First-principles data

PBE gives NbCr5B3 in Pmma a net magnetic moment of 0.00 μB/formula unit. r2SCAN+U predicts that the sodium manganese iron oxide NaMn₂FeO₆ in Pnma has a net magnetic moment of 1.0 μB/formula unit. r2SCAN+rVV10 predicts that the cesium bismuth oxide CsBiO₃ in P6₃/mmc has a net magnetic moment of 0.00 μB/formula unit. r2SCAN gives Pt2Ga2O7 in C2/m a net magnetic moment of 0.00 μB/formula unit. r2SCAN gives the strontium plutonium vanadium oxide SrPuV₂O₈ in I-4m2 a net magnetic moment of 4.00 μB/formula unit. r2SCAN predicts that Li₂SrMg₁₀ intermetallic in Fmmm has a net magnetic moment of 0.00 μB/formula unit. PBEsol predicts that the manganese oxide MnO in P6₃mc (remark: not the ground state) has a net magnetic moment of 4.99 μB/formula unit. r2SCAN gives Ca6TcO8 in Fm-3m a net magnetic moment of 0.00 μB/formula unit. r2SCAN+rVV10 predicts that Ba₂BeS₂F₂ in Ibam has a net magnetic moment of 0.00 μB/formula unit. r2SCAN predicts that TmInO3 in R32 (remark: 4f moments left out) has a net magnetic moment of 0.00 μB/formula unit. r2SCAN gives the cesium neptunium fluoride CsNpF₆ in R-3 (remark: the magnetic order is undecided) a net magnetic moment of 2.0 μB/formula unit. r2SCAN gives Fe₄Co₃Al₁₄ intermetallic in P4/mnc (remark: the magnetic order is undecided) a net magnetic moment of 9.30 μB/formula unit. PBE predicts that Fe₂RhCoAl₄ intermetallic in P4/mmm (remark: another spin order may be lower) has a net magnetic moment of 1.14 μB/formula unit. r2SCAN gives the lead molybdenum fluoride PbMoF₆ in R-3 a net magnetic moment of 2.0 μB/formula unit. r2SCAN gives hexagonal Laves phase WBe₂ a net magnetic moment of 0.00 μB/formula unit. HSE06 predicts that FeRh₄ZnIn₂ intermetallic in P4/mmm has a net magnetic moment of 4.62 μB/formula unit.